Simulation summary

[r²SCAN] MgAl5 (space group P-62m): conventional cell volume (Z = 1) = 101.4 Å³, volume per atom = 16.89 Å³
[PET-OMat-S (machine-learned potential)] ReMnAl2Ge2 (space group P-4m2): conventional cell volume (6 atoms) = 95.90 Å³
[BEEF-vdW] RbCd4P2As (space group R-3m): conventional cell volume (hexagonal axes, Z = 3) = 656.9 Å³
[r2SCAN+D4] Sb4AsTe7 (space group P-3m1): conventional cell volume = 380.4 Å³, number of atoms in the cell = 12
[rVV10] Cd4SeSPo2 (space group I-4): conventional cell volume = 535.6 Å³, number of formula units Z = 2, volume per atom = 33.48 Å³
[r²SCAN] RaCoAl4 (space group Pmma): conventional cell volume = 257.6 Å³, number of atoms in the cell = 12
[MACE-MPA-0 (machine-learned potential)] Y4Hf2TiSnO14 (space group C2/m): conventional cell volume (44 atoms) = 567.7 Å³, volume per atom = 12.90 Å³
[r2SCAN+D3(BJ)] Pt2RhCu3 (space group P4/mmm): conventional cell volume = 78.29 Å³, number of formula units Z = 1, volume per atom = 13.05 Å³
[HSE06+D3] YB6 (space group Pm-3m): conventional cell volume = 66.29 Å³, number of atoms in the cell = 7
[r²SCAN] La3PdGa3Ge2 (space group P-62m): conventional cell volume = 205.1 Å³, number of atoms in the cell = 9
[r²SCAN] RuCo7 (space group Pmmm): conventional cell volume = 90.73 Å³, number of atoms in the cell = 8
[SOGGA] Ti2Ta3WC3 (space group P3m1): conventional cell volume = 116.7 Å³, number of formula units Z = 1
[GGA-PBEsol] Rb2CdHgSb2 (space group P-6m2): conventional cell volume (6 atoms) = 218.2 Å³
[PET-OMat-S (machine-learned potential)] Sc2GaN3 (space group Immm): conventional cell volume (Z = 2) = 132.4 Å³
[r²SCAN] KGaMo2O8 (space group P-3): conventional cell volume = 191.9 Å³, number of formula units Z = 1
[r²SCAN] Ba3As2 (space group P-3m1): conventional cell volume = 191.1 Å³, number of formula units Z = 1